## PbNiTi in Cmcm
PBEsol+DMFT results
Sommerfeld parameter γ: 10.716 mJ/(mol K²)

## FeNaP in P4/nmm, at a pressure of 1.5 GPa
PBEsol+DMFT results
Sommerfeld parameter γ: 3.666 mJ/(mol K²)